compound	space group	theory	result
tetragonal ordered Hf₀.₅Ti₀.₅In	P4/mmm	DFT-r2SCAN	ωp 3.55 eV; r.m.s. Fermi speed 4.17 ×10⁵ m/s; product of resistivity and mean free path 17.6 ×10⁻¹⁶ Ω m²; smallest principal plasma frequency 3.24 eV; largest principal value of ωp 3.69 eV; ρ × λ (best axis) 16.4 ×10⁻¹⁶ Ω m²
C14 SrMg₂	P6₃/mmc	DFT-r2SCAN	ωp 3.55 eV; r.m.s. Fermi speed 4.95 ×10⁵ m/s; product of resistivity and mean free path 20.9 ×10⁻¹⁶ Ω m²; smallest principal plasma frequency 3.45 eV; largest principal value of ωp 3.59 eV; ρ × λ (best axis) 20.5 ×10⁻¹⁶ Ω m²
monoclinic Pt₂Cu₃Zn	P2₁/m	DFT-r2SCAN	ωp 5.82 eV; r.m.s. Fermi speed 7.38 ×10⁵ m/s; product of resistivity and mean free path 11.6 ×10⁻¹⁶ Ω m²; smallest principal plasma frequency 5.51 eV; largest principal value of ωp 6.26 eV; ρ × λ (best axis) 10.8 ×10⁻¹⁶ Ω m²
tetragonal LaMg₂AuIn	I4mm	DFT-r2SCAN	ωp 4.60 eV; r.m.s. Fermi speed 5.00 ×10⁵ m/s; product of resistivity and mean free path 12.8 ×10⁻¹⁶ Ω m²; smallest principal plasma frequency 3.99 eV; largest principal value of ωp 4.87 eV; ρ × λ (best axis) 11.3 ×10⁻¹⁶ Ω m²
LaSnSb2	P4/nmm	r²SCAN+rVV10	ωp 4.91 eV; r.m.s. Fermi speed 6.77 ×10⁵ m/s; product of resistivity and mean free path 15.8 ×10⁻¹⁶ Ω m²; smallest principal plasma frequency 2.98 eV; largest principal value of ωp 5.63 eV; ρ × λ (best axis) 12.8 ×10⁻¹⁶ Ω m²
tetragonal Ru₅Al₄Sn	P4/mmm	DFT-r2SCAN	ωp 6.62 eV; r.m.s. Fermi speed 5.90 ×10⁵ m/s; product of resistivity and mean free path 7.93 ×10⁻¹⁶ Ω m²; smallest principal plasma frequency 6.08 eV; largest principal value of ωp 6.87 eV; ρ × λ (best axis) 7.05 ×10⁻¹⁶ Ω m²
hexagonal ScZn₄Ga	P6/mmm	DFT-r2SCAN	ωp 6.34 eV; r.m.s. Fermi speed 8.53 ×10⁵ m/s; product of resistivity and mean free path 10.9 ×10⁻¹⁶ Ω m²; smallest principal plasma frequency 5.70 eV; largest principal value of ωp 7.46 eV; ρ × λ (best axis) 8.77 ×10⁻¹⁶ Ω m²
monoclinic Sr₂Ag₂Al₃	C2/m	DFT-r2SCAN	ωp 4.23 eV; r.m.s. Fermi speed 6.28 ×10⁵ m/s; product of resistivity and mean free path 19.5 ×10⁻¹⁶ Ω m²; smallest principal plasma frequency 3.50 eV; largest principal value of ωp 4.60 eV; ρ × λ (best axis) 16.7 ×10⁻¹⁶ Ω m²
orthorhombic LaIrGe	Pnma	DFT-r2SCAN	ωp 3.18 eV; r.m.s. Fermi speed 3.85 ×10⁵ m/s; product of resistivity and mean free path 20.7 ×10⁻¹⁶ Ω m²; smallest principal plasma frequency 3.00 eV; largest principal value of ωp 3.52 eV; ρ × λ (best axis) 17.9 ×10⁻¹⁶ Ω m²
tetragonal FePdPt₂	P4/mmm	DFT-r2SCAN	ωp 6.99 eV; r.m.s. Fermi speed 6.51 ×10⁵ m/s; product of resistivity and mean free path 7.24 ×10⁻¹⁶ Ω m²; smallest principal plasma frequency 4.72 eV; largest principal value of ωp 7.89 eV; ρ × λ (best axis) 5.50 ×10⁻¹⁶ Ω m²
orthorhombic Mg₅Rh₆Sn	Cmmm	DFT-r2SCAN	ωp 5.45 eV; r.m.s. Fermi speed 6.85 ×10⁵ m/s; product of resistivity and mean free path 11.7 ×10⁻¹⁶ Ω m²; smallest principal plasma frequency 5.25 eV; largest principal value of ωp 5.74 eV; ρ × λ (best axis) 10.7 ×10⁻¹⁶ Ω m²
orthorhombic MoIr₂	Cmcm	DFT-r2SCAN	ωp 6.00 eV; r.m.s. Fermi speed 5.52 ×10⁵ m/s; product of resistivity and mean free path 8.06 ×10⁻¹⁶ Ω m²; smallest principal plasma frequency 4.50 eV; largest principal value of ωp 7.26 eV; ρ × λ (best axis) 5.70 ×10⁻¹⁶ Ω m²
tetragonal Hf₂Ru₃Sn	P4/mmm	DFT-r2SCAN	ωp 2.01 eV; r.m.s. Fermi speed 3.20 ×10⁵ m/s; product of resistivity and mean free path 50.0 ×10⁻¹⁶ Ω m²; smallest principal plasma frequency 0.66 eV; largest principal value of ωp 2.42 eV; ρ × λ (best axis) 36.0 ×10⁻¹⁶ Ω m²
cubic CaY₁₂Co₆	Im3̄	DFT-r2SCAN	ωp 1.44 eV; r.m.s. Fermi speed 1.81 ×10⁵ m/s; product of resistivity and mean free path 46.2 ×10⁻¹⁶ Ω m²; degree of transport spin polarisation 19 %
tetragonal LaRhAl₆	P4/mmm	DFT-r2SCAN	ωp 4.51 eV; r.m.s. Fermi speed 7.40 ×10⁵ m/s; product of resistivity and mean free path 18.4 ×10⁻¹⁶ Ω m²; smallest principal plasma frequency 3.85 eV; largest principal value of ωp 4.81 eV; ρ × λ (best axis) 16.1 ×10⁻¹⁶ Ω m²
cubic La₇Al	Fm3̄m	DFT-r2SCAN	ωp 3.18 eV; r.m.s. Fermi speed 3.45 ×10⁵ m/s; product of resistivity and mean free path 17.6 ×10⁻¹⁶ Ω m²